{"compound": "monoclinic cobalt monogermanide (CoGe)", "method": "r2SCAN meta-GGA", "S_vib at 50 K [J/(mol K)]": 3.8, "S_vib at 100 K [J/(mol K)]": 16.4, "S_vib at 200 K [J/(mol K)]": 41.0, "S_vib at 298 K [J/(mol K)]": 58.6, "S_vib at 600 K [J/(mol K)]": 92.0, "S_vib at 1000 K [J/(mol K)]": 117.0}